First-principles data

HSE06 run on LaIrGeN in P4/nmm finished: density of states within about 0.2 eV of the Fermi level = 0.210 states/eV per atom, shear modulus (Hill average) = 78.99 GPa, Young's modulus (Hill average) = 203.8 GPa, elastic constant C11 = 242.8 GPa, elastic constant C12 = 101.5 GPa, elastic constant C13 = 113.5 GPa
GGA-PBEsol run on Mg2Gd3Cd in Cmmm, using the Mg2Gd3In cell parameters finished: density of states within about 0.2 eV of the Fermi level = 1.165 states/eV per atom, spin polarisation near the Fermi level = -8.41 %, largest spin moment on one atom = 6.963 μB
HSE03 run on CuTa2W5 in Pm, using the TiTa2W5 cell parameters finished: density of states within about 0.2 eV of the Fermi level = 0.482 states/eV per atom
TASK run on Ni5ZnAl2 in Cmmm finished: density of states within about 0.2 eV of the Fermi level = 0.261 states/eV per atom
WC run on fluorite-type PtIn2, +1.5% uniaxial strain parallel to [110] finished: density of states within about 0.2 eV of the Fermi level = 0.382 states/eV per atom, mean Fermi velocity = 11.31 10⁵ m/s, energy relative to the unstrained cell = 1.330 meV/atom, uniaxial stress, positive in tension = 1.159 GPa
mBEEF run on LaPdIn2 in Cmcm, (001) surface plane, slab thickness = 11.2 Å finished: density of states within about 0.2 eV of the Fermi level = 0.623 states/eV per atom
optB86b-vdW run on HgIrF6 in R-3 finished: density of states within about 0.2 eV of the Fermi level = 0.771 states/eV per atom, spin polarisation near the Fermi level = -95.66 %, largest spin moment on one atom = 0.693 μB
r2SCAN+D3(BJ) run on CaScZn4 in Pmmm, (001) in-plane biaxial strain of -1% finished: density of states within about 0.2 eV of the Fermi level = 0.481 states/eV per atom, energy relative to the unstrained cell = 1.602 meV/atom, mean in-plane stress, positive in tension = -1.445 GPa
r²SCAN run on LaNiO3 in Imma finished: density of states within about 0.2 eV of the Fermi level = 0.287 states/eV per atom
r2SCAN+SOC run on NbPtCu4 in F-43m finished: density of states within about 0.2 eV of the Fermi level = 0.573 states/eV per atom
r²SCAN run on AuLi3 in Pm-3m finished: density of states within about 0.2 eV of the Fermi level = 0.308 states/eV per atom
LDA run on TiCr2S6 in C2/m, +0.75% uniaxial strain along [010] (remark: doubtful: the run may have ended in a false, metastable or unconverged electronic or spin state) finished: density of states within about 0.2 eV of the Fermi level = 1.477 states/eV per atom, largest spin moment on one atom = 0.000 μB